Calculated properties

r2SCAN meta-GGA gives Nb1 O3 Y1 in Pnma, #62 a unit cell volume (Z = 8) of 510.8 Å³.
MACE-MPA-0 (machine-learned potential) gives Cl1 La2 N1 in R$\bar{3}$m, #166 a unit cell volume (hexagonal axes, Z = 3) of 263.3 Å³ and a volume per atom of 21.94 Å³.
DFT (PBE) gives tetragonal lead(II) titanate a unit cell volume (5 atoms) of 70.26 Å³.
r2SCAN meta-GGA gives disodium hexatitanate in C2/m, #12 a cell volume V of 511.6 Å³ and a number of atoms in the cell of 42.
MACE-MPA-0 (machine-learned potential) gives Ge1 H2 Mg2 O5 in Imm2, #44 a unit cell volume (Z = 4) of 512.3 Å³.
r2SCAN+U gives Cu1 F4 Mg1 in Cmmm, #65 a unit cell volume (12 atoms) of 135.7 Å³ and a volume per atom of 11.31 Å³.
BEEF-vdW predicts that Sb2 Sn1 Te4 in R$\bar{3}$m, #166 has a volume of the unit cell (hexagonal axes) of 730.4 Å³ and a number of formula units Z of 3.
r2SCAN meta-GGA predicts that C2 V2 W1 in P6$_3$mc, #186 has a unit cell volume of 106.5 Å³, a number of formula units Z of 2 and a volume per atom of 10.65 Å³.
DFT (PBEsol) gives Cu1 Nb1 in P6$_3$/mmc, #194 a volume of the conventional unit cell of 64.05 Å³ and a number of formula units Z of 2.
PET-MAD-S 1.6 (machine-learned potential) gives Au1 Ir2 Zn3 in P4/mmm, #123 a unit-cell volume (Z = 1) of 84.85 Å³ and a volume per atom of 14.14 Å³.
r2SCAN meta-GGA predicts that La3Ni2O6 in I4/mmm has a cell volume of 301.6 Å³, a number of formula units Z of 2 and a volume per atom of 13.71 Å³.
WC gives chalcopyrite AgAlS2 in I-42d a volume of the conventional unit cell (Z = 4) of 332.1 Å³.